- Cu2SiSeO6 [Immm]: r2SCAN+rVV10 conventional cell volume 213.0 Å³, number of formula units Z 2
- CrVZrN3 [P3m1]: PET-OMat-S (machine-learned potential) conventional cell volume 59.15 Å³, number of formula units Z 1
- 4H-germanium: r²SCAN conventional cell volume 182.6 Å³, number of atoms in the cell 8, volume per atom 22.83 Å³
- Tl2MoBr6 [C2/m]: r2SCAN+U conventional cell volume (18 atoms) 574.2 Å³, volume per atom 31.90 Å³
- Ca6Al2N [C2/m]: GGA-PBEsol conventional cell volume 479.5 Å³, number of atoms in the cell 18
- Zn(OH)Cl [Pna2_1]: GGA-PBEsol conventional cell volume (Z = 4) 253.9 Å³
- Hf2ZnNi3Al2 [P3m1]: GGA-PBEsol conventional cell volume (Z = 1) 115.9 Å³, volume per atom 14.48 Å³
- Mn3Al2Si3O12 [Ia-3d]: HSE conventional cell volume 1566 Å³, number of formula units Z 8, volume per atom 9.790 Å³
- cubic double perovskite Ba2BiTaO6: HSE conventional cell volume 634.2 Å³, number of formula units Z 4
- In4AlNP4 [R3m]: r²SCAN conventional cell volume (hexagonal axes) 677.1 Å³, number of atoms in the cell 30
- MgHg2F4 [I4mm]: r2SCAN+rVV10 conventional cell volume (14 atoms) 252.1 Å³
- α-As2Te3 [C2/m]: PET-MAD-S 1.6+D3(BJ) (machine-learned potential) conventional cell volume 585.8 Å³, number of atoms in the cell 20
- SrZrO3 [R3m]: WC conventional cell volume (hexagonal axes, Z = 3) 212.6 Å³
- Sr3AlO4F [I4/mcm]: r²SCAN conventional cell volume 509.0 Å³, number of atoms in the cell 36
- Pb4Hf3O10 [I4/mmm]: r²SCAN conventional cell volume 494.9 Å³, number of atoms in the cell 34
- Ba3SnN [P4/mmm]: HSE conventional cell volume (5 atoms) 169.3 Å³
- Mg2Zn3S4Se [R3m]: SevenNet-0 (machine-learned potential) conventional cell volume (hexagonal axes, 30 atoms) 661.4 Å³
- AgBi3O6 [P2/m]: HSE conventional cell volume (10 atoms) 153.6 Å³, volume per atom 15.36 Å³
- TiNbC2 [P4/mmm]: r²SCAN conventional cell volume 42.92 Å³, number of atoms in the cell 4, volume per atom 10.73 Å³
- InSe [P63/mmc]: PBE+rVV10L conventional cell volume 102.6 Å³, number of formula units Z 2
- In6AlAs6Bi [R3m]: PET-MAD-S 1.6 (machine-learned potential) conventional cell volume (hexagonal axes) 1210 Å³, number of atoms in the cell 42
- Mo2RhAl [Pmmm]: GAM conventional cell volume 59.62 Å³, number of atoms in the cell 4
- TaPtSi [P-62m]: BLYP conventional cell volume 145.9 Å³, number of formula units Z 3
- NaInH4 [Cmcm]: optB88-vdW conventional cell volume 354.9 Å³, number of atoms in the cell 24
- La2CuN3 [Immm]: r2SCAN+rVV10 conventional cell volume (Z = 2) 178.7 Å³
- L12 Cu3Ag: TPSS conventional cell volume (4 atoms) 51.57 Å³, volume per atom 12.89 Å³
- CoNiB [Ima2]: GGA-PBEsol conventional cell volume (Z = 4) 100.6 Å³
- V2O3 (vanadium(III) oxide) [Ibca]: r²SCAN conventional cell volume 821.6 Å³, number of atoms in the cell 80
- InAl2B2N5 [Imm2]: GGA-PBEsol conventional cell volume (20 atoms) 183.4 Å³
- BiScAl2O6 [I-42m]: r²SCAN conventional cell volume 200.7 Å³, number of atoms in the cell 20, volume per atom 10.04 Å³
- CaTa2O6 (calcium metatantalate) [Pnma]: r²SCAN conventional cell volume 446.8 Å³, number of formula units Z 4
- Mo4W5 [C2/m]: r²SCAN conventional cell volume 285.4 Å³, number of atoms in the cell 18, volume per atom 15.85 Å³